DFT results

Nb2PdSe6 (C2/m) by r2SCAN+rVV10 => electron occupation of the 4d subshell per palladium atom 9.0, occupied Pd 4d band center relative to the Fermi level -3.27 eV, electron occupation of the 4d subshell per niobium atom 4.0, electron occupation of the 4p subshell per selenium atom 4.3, occupied Se 4p band center relative to the Fermi level -3.18 eV
monoclinic RbMnW2O8 (C2/m) by r2SCAN+U => electron occupation of the 2p subshell per oxygen atom 4.9, normalized first moment of the occupied O 2p projected density of states about the VBM -2.68 eV
monoclinic Tc2O3Cl4 (C2/m) by r2SCAN+rVV10 => electron occupation of the 4d subshell per technetium atom 4.8, occupied Tc 4d band center relative to the Fermi level -4.47 eV, electron occupation of the 2p subshell per oxygen atom 4.7, occupied O 2p band center relative to the Fermi level -5.03 eV, electron occupation of the 3p subshell per chlorine atom 5.3, occupied Cl 3p band center relative to the Fermi level -3.07 eV
triclinic C13H13F2NO5 (P-1) by r2SCAN+rVV10 => electron occupation of the 2p subshell per carbon atom 2.6, normalized first moment of the occupied C 2p projected density of states about the VBM -5.15 eV, electron occupation of the 1s subshell per hydrogen atom 0.7, normalized first moment of the occupied H 1s projected density of states about the VBM -5.34 eV, electron occupation of the 2p subshell per oxygen atom 4.4, normalized first moment of the occupied O 2p projected density of states about the VBM -4.03 eV